InGa3NAs3 (#8) by PET-OMAD-S (machine-learned potential) => volume of the conventional unit cell 331.5 Å³, number of formula units Z 2
NiPd2Pt (P4mm) by DFT (r2SCAN) => unit-cell volume (4 atoms) 56.16 Å³